r2SCAN+SOC predicts that InS (indium monosulfide) [Immm, no. 71] has a magnitude of the valence-band spin splitting of 0.00 meV, an α (VB spin splitting) of 0.00 eV Å, a conduction-band spin splitting of 0.00 meV and a CB spin-splitting coefficient α of 0.00 eV Å.
r2SCAN+SOC predicts that Al2CaO6Si [Cc, no. 9] has a magnitude of the valence-band spin splitting of 1 meV and a conduction-band spin splitting of 0.00 meV.
r2SCAN+SOC predicts that C12H8CdI2N2 [C2/c, no. 15] has a magnitude of the valence-band spin splitting of 0.00 meV, an α (VB spin splitting) of 0.00 eV Å, a conduction-band spin splitting of 0.00 meV and a CB spin-splitting coefficient α of 0.00 eV Å.
r2SCAN+SOC gives Ba3CaSn2 [Ibam] a magnitude of the valence-band spin splitting of 0.00 meV, an α (VB spin splitting) of 0.00 eV Å, a conduction-band spin splitting of 0.00 meV and a CB spin-splitting coefficient α of 0.00 eV Å.
r2SCAN+SOC gives Sn2GeF8 [C2/m] a magnitude of the valence-band spin splitting of 0.00 meV, an α (VB spin splitting) of 0.00 eV Å, a conduction-band spin splitting of 0.00 meV and a CB spin-splitting coefficient α of 0.00 eV Å.
r2SCAN+SOC gives GaLi4O8Rh3 [R-3m, no. 166] a magnitude of the valence-band spin splitting of 0.00 meV, an α (VB spin splitting) of 0.00 eV Å, a conduction-band spin splitting of 0.00 meV and a CB spin-splitting coefficient α of 0.00 eV Å.
r2SCAN+SOC gives C10H8FNO2S [P-1, no. 2] a magnitude of the valence-band spin splitting of 0.00 meV, an α (VB spin splitting) of 0.00 eV Å, a conduction-band spin splitting of 0.00 meV and a CB spin-splitting coefficient α of 0.00 eV Å.
r2SCAN+SOC predicts that AgP2S6Y [P-31c, no. 163] has a magnitude of the valence-band spin splitting of 0.00 meV, an α (VB spin splitting) of 0.00 eV Å, a conduction-band spin splitting of 0.00 meV and a CB spin-splitting coefficient α of 0.00 eV Å.
r2SCAN+SOC predicts that GeLiO4Rh [Imma, no. 74] has a magnitude of the valence-band spin splitting of 0.00 meV, an α (VB spin splitting) of 0.00 eV Å, a conduction-band spin splitting of 0.00 meV and a CB spin-splitting coefficient α of 0.00 eV Å.
r2SCAN+SOC predicts that AsISe2Sr4 [P2/m, no. 10] has a magnitude of the valence-band spin splitting of 0.00 meV, an α (VB spin splitting) of 0.00 eV Å, a conduction-band spin splitting of 0.00 meV and a CB spin-splitting coefficient α of 0.00 eV Å.
r2SCAN+SOC gives Ba3O4Pb [C2/m, no. 12] a magnitude of the valence-band spin splitting of 0.00 meV, an α (VB spin splitting) of 0.00 eV Å, a conduction-band spin splitting of 0.00 meV and a CB spin-splitting coefficient α of 0.00 eV Å.
r2SCAN+SOC gives LiYW2O8 (lithium yttrium tungstate) [P2/c, no. 13] a magnitude of the valence-band spin splitting of 0.00 meV, an α (VB spin splitting) of 0.00 eV Å, a conduction-band spin splitting of 0.00 meV and a CB spin-splitting coefficient α of 0.00 eV Å.
r2SCAN+SOC predicts that BiCs [P2_1/c, no. 14] has a magnitude of the valence-band spin splitting of 0.00 meV, an α (VB spin splitting) of 0.00 eV Å, a conduction-band spin splitting of 0.00 meV and a CB spin-splitting coefficient α of 0.00 eV Å.
r2SCAN+SOC predicts that C12H10Cl2N2 [P-1, no. 2] has a magnitude of the valence-band spin splitting of 0.00 meV, an α (VB spin splitting) of 0.00 eV Å, a conduction-band spin splitting of 0.00 meV and a CB spin-splitting coefficient α of 0.00 eV Å.
r2SCAN+SOC gives Br6HgNa2Sr [R3, no. 146] a magnitude of the valence-band spin splitting of 4 meV, an α (VB spin splitting) of 0.05 eV Å and a conduction-band spin splitting of 0.00 meV.
r2SCAN+SOC gives CuRhS2 [R3m, no. 160] a magnitude of the valence-band spin splitting of 13 meV and a conduction-band spin splitting of 87 meV.